{"formula": "D03 Ta3W", "xc": "r2SCAN", "average Ta Bader charge [e]": 0.31, "average W Bader charge [e]": -0.93}